First-principles data

* CsTlCu2BrCl3 [P1]: PET-OMAD-S (machine-learned potential) unit cell volume 246.4 Å³, number of atoms in the cell 8
* K2MnPO3F4 [P21/c]: r2SCAN+U unit cell volume (44 atoms) 683.8 Å³
* CuO2Rb2 [I4/mmm, #139]: r²SCAN cell volume V (10 atoms) 225.7 Å³
* full-Heusler AlFe2Ta: r²SCAN cell volume V (Z = 4) 201.9 Å³
* Ru2CoPt4Ti [P4/mmm]: HSE (remark: not the ground state; doubtful) conventional cell volume 115.7 Å³, number of atoms in the cell 8
* GeS2 [P3121]: r²SCAN unit cell volume 209.7 Å³, number of formula units Z 3
* Mg3NbRh4 [Pmmm, #47]: r²SCAN unit cell volume (8 atoms) 121.1 Å³, volume per atom 15.14 Å³
* Cl4RaZn [I4_1/a, #88]: r2SCAN+rVV10 unit cell volume (24 atoms) 692.6 Å³, volume per atom 28.86 Å³
* Ge3H3InO6 [R3m, #160]: r²SCAN unit cell volume (hexagonal axes) 556.4 Å³, number of formula units Z 3
* GaIn4Sb5 [Imm2, #44]: LDA unit cell volume 649.7 Å³, number of formula units Z 2
* Zr2N [R-3m]: r²SCAN cell volume (hexagonal axes) 147.6 Å³, number of atoms in the cell 9, volume per atom 16.40 Å³
* Ge2Pb3Sn2 [R3m, #160]: r²SCAN unit-cell volume (hexagonal axes) 1439 Å³, number of atoms in the cell 42